We ran r2SCAN+rVV10 with HSE06 band edges on monolayer WSe2 contacted by Ti2CCl2 (remark: this method failed a lab check: a barrier's change between two contacts, against spectra) and found that its electron barrier is 1.23 eV and its hole barrier is 0.524 eV.

When the (0001) face of CoNi4Te8 in P-3m1, No. 164 is calculated with the study of adsorption in HSE06+D4 (starting from r2SCAN's structures), the adsorption energy of Cl by HSE06+D4 is -1.13 eV.

We ran HSE06 hybrid DFT on CdBa3Te2O9 in P-3m1, No. 164 and found that its calculated band gap is 0.00 eV.

When UAg2NaCl8 in P-1, No. 2 is calculated with r2SCAN+U, the hole mass (at 9° from the normal to the ab plane) is 20 m_e and the hole mass (at 13° from b) is 42 m_e.

We ran r2SCAN+U on Ba2GdFeO6 in Fm-3m and found that its energy above hull is 14 meV/atom and its density is 6.90 g/cm³.

We ran r2SCAN meta-GGA on Mn2Pd5Au5 in C2/m and found that its sizes of spin moments (with spin-orbit coupling, Mn) is 4.26 μB and its net spin moment (with spin-orbit coupling) is 9.38 μB per formula unit.

We ran r2SCAN meta-GGA on alpha-BP3N6 and found that its elastic constant (C44) is 144 GPa, its elastic constant (C55) is 164 GPa, its elastic constant (C66) is 132 GPa, its elastic constant (C15) is -14.0 GPa, its elastic constant (C25) is -1.8 GPa and its elastic constant (C35) is -6.5 GPa.

We ran r2SCAN meta-GGA on SnZnPdRu in Pmmm, No. 47 and found that its interband ε2 (0.5 eV) is 20, its interband ε2 (0.75 eV) is 21, its interband ε2 (1 eV) is 22, its interband ε2 (1.25 eV) is 26, its interband ε2 (1.5 eV) is 19 and its interband ε2 (2 eV) is 13.

We ran r2SCAN meta-GGA on ZnPt2Si2 in C2/m, No. 12 and found that its absorption of a small sphere in water (400 to 700 nm) is 11 μm²/μm³ and its absorption of a small sphere in water (700 to 1350 nm) is 5.8 μm²/μm³.

When VBa3KAs4 in P-43n, No. 218 is calculated with r2SCAN meta-GGA, the density is 4.43 g/cm³, the energy above competing phases is 8 meV/atom and the cohesive energy is 3.64 eV/atom.

When the neutral Pd vacancy (site 2 of 3) in Pd5RuNb2 in Pbam, No. 55 (32-atom cell, chemical potentials of the pure elements) is calculated with MACE-MPA-0 (machine-learned potential), the formation energy is 2.06 eV.

We ran r2SCAN+rVV10 on Ba2Sb2Te in I4/mmm, No. 139 and found that its interband ε2 (0.5 eV) is 2.0, its interband ε2 (0.75 eV) is 15, its interband ε2 (1 eV) is 5.1, its interband ε2 (1.25 eV) is 2.5, its interband ε2 (1.5 eV) is 2.1 and its interband ε2 (2 eV) is 2.2.

When free carriers (electrons) in AuAgO2 in P21/c, No. 14 is calculated with r2SCAN+SOC (remark: The undoped crystal's own electrons and holes change the coefficient by 10 μV/K or more up to 10¹⁹ per cm³ at 900 K, and the second set's often at heavier doping and lower temperature too. Those values hang on the gap, and on giving electrons and holes the same relaxation time. r2SCAN usually makes a gap too narrow. HSE06 gives these bands a gap of 1.85 eV), the Seebeck coefficient at 600 K (doping 1e+18 per cm³) is -646 μV/K, the Seebeck coefficient at 600 K (doping 1e+19 per cm³) is -451 μV/K, the Seebeck coefficient at 600 K (doping 1e+20 per cm³) is -257 μV/K and the Seebeck coefficient at 600 K (doping 1e+21 per cm³) is -88 μV/K.

When neutral Ta on the Si site (site 1 of 2) in ScSi2TaO8 in I-4, No. 82 (24-atom simulation cell) is calculated with r2SCAN meta-GGA, the net spin moment of the cell is 1 μB and the largest spin moment on one atom is 0.262 μB.

When holes in Ta2Ca2O7 in Cmc21, No. 36 is calculated with HSE06+SOC, the Seebeck coefficient at 300 K (doping 1e+18 per cm³) is 681 μV/K, the Seebeck coefficient at 300 K (doping 1e+19 per cm³) is 483 μV/K, the Seebeck coefficient at 300 K (doping 1e+20 per cm³) is 290 μV/K and the Seebeck coefficient at 300 K (doping 1e+21 per cm³) is 116 μV/K.

When Bi2GaAu2 in C2/m, No. 12 is calculated with r2SCAN meta-GGA, the absorption of a small sphere in water (400 to 700 nm) is 10 μm²/μm³ and the absorption of a small sphere in water (700 to 1350 nm) is 2.7 μm²/μm³.

When TaRh2 in Pnma (at 300 K) is calculated with r2SCAN meta-GGA, the cubic forces at classical thermal displacements percent of harmonic is 15, the four phonon percent of heat carrying phonons scattering is 6 and the tunnelling percent of conductivity is 6.

When Ir3Ge4 in R-3m is calculated with optPBE-vdW, the calculated band gap is 0.00 eV.

When Nb6SnS8 in P-3, No. 147 is calculated with r2SCAN meta-GGA, the resistivity times mean free path along worst axis is 599 ×10⁻¹⁶ Ω m².

When PtGe2Te2Se2 in C2/m, No. 12 is calculated with HSE06+SOC, the undoped conductivity over relaxation time (third, 300 K) is 0.00063 ×10¹⁸ per Ω m s, the undoped conductivity over relaxation time (third, 600 K) is 0.095 ×10¹⁸ per Ω m s and the undoped conductivity over relaxation time (third, 900 K) is 0.73 ×10¹⁸ per Ω m s.

When Nb3Al2C in P4132 is calculated with r2SCAN meta-GGA, the density is 6.41 g/cm³, the energy above competing phases is -25 meV/atom, the cohesive energy is 6.23 eV/atom and the states at Fermi level is 0.29 per eV per atom.

When a substitutional Cr impurity at the Sc site in ScAu3O6 in P-1, No. 2 is calculated with HSE06 hybrid DFT, the transition level above valence band (+1/0) is 0.33 eV and the transition level below conduction band (+1/0) is 2.21 eV.

We ran DFT (PBEsol) on TiNb3C3 in R3m (remark: without LO-TO splitting) and found that its highest zone-center phonon is 689 cm-1.

When Mo2Mg4O9 in C2/c, No. 15 is calculated with r2SCAN+U, the shear modulus is 72 GPa and the Young's modulus is 188 GPa.